First-principles data

Q: What does r²SCAN give for LuYO2(O2) (Cm, No. 8) (remark: signs depend on the cell's orientation)?
A: The ionic part of the EO coefficient r33 is -0.43 pm/V, the ionic part of the EO coefficient r11 is 0.05 pm/V, the ionic part of the EO coefficient r13 is -0.07 pm/V, the ionic part of the EO coefficient r53 is 0.16 pm/V, the ionic part of the EO coefficient r42 is 0.22 pm/V and the ionic part of the EO coefficient r21 is 0.12 pm/V.